Q: What does DFT-r2SCAN give for neutral Pd_Bi in tetragonal Mg2PdBi (P4/mmm, tetragonal) (32-atom cell, from the pure elements) (remark: doubtful)?
A: The formation enthalpy is -1.2 eV.